1. Cu2GaTe3 (Imm2): r²SCAN+rVV10 cell volume 312.4 Å³, number of atoms in the cell 12
2. Ca4PdPt3 (P4/mmm): r2SCAN meta-GGA unit-cell volume (Z = 1) 167.4 Å³, volume per atom 20.93 Å³
3. Ba6RhN2Br3 (C2/m): r²SCAN+rVV10 unit cell volume 729.1 Å³, number of formula units Z 2
4. Ba2CuO4 (I4/mmm): DFT (PBEsol) cell volume (Z = 2) 202.2 Å³, volume per atom 14.44 Å³
5. In2Ga2SbP3 (Cmm2): PBE+D3 unit cell volume 410.1 Å³, number of formula units Z 2, volume per atom 25.63 Å³
6. Pb2MnO4 (P-42_1c): r²SCAN+rVV10 volume of the conventional unit cell 831.6 Å³, number of formula units Z 8
7. In2SeS (R3m): PET-OMAD-S+D3(BJ) (machine-learned potential) volume of the unit cell (hexagonal axes) 621.2 Å³, number of atoms in the cell 24
8. CaMgZn2Se4 (Amm2): MACE-MPA-0 (machine-learned potential) volume of the unit cell (16 atoms) 461.7 Å³
9. GaAl2BN4 (P2/m): MS0 unit cell volume (8 atoms) 65.29 Å³
10. SrCa(SO4)2 (P-1): HSE06 hybrid DFT unit-cell volume (24 atoms) 307.9 Å³
11. ZrVCu2Ga4 (P4mm): HSE06 hybrid DFT (remark: doubtful: the cells may be in different spin or electronic states, so their differences needn't come from the stated change) conventional cell volume 122.2 Å³, number of atoms in the cell 8
12. CsKTeO3 (P6_3): DFT (PBE) unit-cell volume 291.8 Å³, number of atoms in the cell 12
13. KNaCa2I2Br4 (Amm2): DFT (PBEsol) unit cell volume 652.9 Å³, number of formula units Z 2
14. Ni2ZnSb (Fm-3m): r2SCAN meta-GGA unit cell volume 217.9 Å³, number of atoms in the cell 16
15. Rb2Li4Ac2Bi3Sb (Cm): HSE06 hybrid DFT volume of the conventional unit cell (Z = 2) 797.5 Å³, volume per atom 33.23 Å³
16. CaZnIn5 (P4/mmm): PET-MAD-S 1.6 (machine-learned potential) unit cell volume (7 atoms) 172.2 Å³, volume per atom 24.60 Å³
17. Ta5NbRu2 (I4/mmm): HISS unit cell volume 266.8 Å³, number of atoms in the cell 16, volume per atom 16.68 Å³
18. Cu2SiTe2Se (Imm2): r²SCAN+rVV10 conventional cell volume (Z = 2) 285.8 Å³, volume per atom 23.82 Å³
19. LiCuTe (F-43m): DFT (PBEsol) unit cell volume 232.8 Å³, number of formula units Z 4, volume per atom 19.40 Å³
20. Ni3Pd2Au (P-1): r2SCAN meta-GGA cell volume (Z = 4) 320.2 Å³
21. Mg2GeSe4 (Pnma): r²SCAN+D3 volume of the conventional unit cell (Z = 4) 658.3 Å³
22. In2Al2AsSb3 (P-4m2): DFT-LDA unit-cell volume 231.7 Å³, number of formula units Z 1
23. CuCrS2 (R3m): r2SCAN meta-GGA unit-cell volume (hexagonal axes) 196.0 Å³, number of formula units Z 3
24. BAl3As4 (P-43m): DFT (PBEsol) unit cell volume (Z = 1) 163.2 Å³, volume per atom 20.40 Å³